Calculated properties

Task: estimate the DFT-r2SCAN result for AuCaGe [P-6m2, #187] (in the BaAuGe lattice).
Answer: lowest optical phonon frequency at Γ (imaginary shown as negative) 27.93 cm⁻¹

Q: What does r2SCAN+U give for LiMo2O3(PO4)2 [P21/m]?
A: The average Bader volume of Li is 3.2 Å³, the average Bader volume of Mo is 9.2 Å³, the average Bader volume of P is 2.8 Å³ and the average Bader volume of O is 15.4 Å³.

Q: What does DFT-r2SCAN give for Zn2Te3O8 [C2/c]?
A: The stiffness coefficient c46 is 6.1 GPa.

Task: estimate the PBEsol on HSE06 bands+SOC result for electrons as charge carriers in Ga2Te5 [I4/m, #87] (remark: The mobility isn't shown to be converged with the carriers' mesh of wavevectors).
Answer: conductivity effective mass m*_a (300 K) 0.26 mₑ and m*_cond (∥ c, 300 K) 0.18 mₑ

Task: estimate the r2SCAN+rVV10 result for Bi3S8Tl3U [R-3m, #166].
Answer: hull distance 19 meV atom⁻¹, atomization energy per atom 3.76 eV per atom, theoretical density 6.79 g/cm^3 and E_form (SOC) -0.644 eV per atom

Task: estimate the DFT-r2SCAN result for AgAl2Sc2 [P4/mbm, #127].
Answer: compression modulus 84 GPa

Task: estimate the DFT-r2SCAN result for Ti3TaIn2 [P-3m1].
Answer: magnitude of the In quadrupole coupling constant 38.6 MHz and highest pure quadrupole resonance frequency of indium 6.44 MHz

Q: What does DFT-HSE06 give for Br9Ca2PbRb3 [P-3m1, #164]?
A: The calculated direct gap E_g^dir is 4.99 eV, the calculated band gap with SOC is 4.07 eV and the calculated lowest direct energy gap with spin–orbit effects is 4.21 eV.